First-principles data

Calculations on Er2(CO3)3 [I213] with r2SCAN meta-GGA yield a C-site V_zz of 2.95 ×10²¹ V/m² and an asymmetry parameter of the electric field gradient at C of 0.17.